{"compound": "chalcopyrite MgGeP₂", "system": "Hf substitutional on Mg, 1 in 8", "method": "DFT-LDA", "remark": "doubtful", "total magnetization of the cell [Bohr magnetons]": 0.000, "largest local magnetic moment (spin contribution) [Bohr magnetons]": 0.000}
{"compound": "monoclinic Sr₃InO", "space_group": "C2/m, #12", "method": "r2SCAN+rVV10", "In 5s orbital occupancy per atom": 1.6, "band center ε_5s − E_F of occupied In states [eV]": -5.16, "In 5p orbital occupancy per atom": 3.2, "band center ε_5p − E_F of occupied In states [eV]": -1.07, "O 2p orbital occupancy per atom": 5.4, "band center ε_2p − E_F of occupied O states [eV]": -4.07}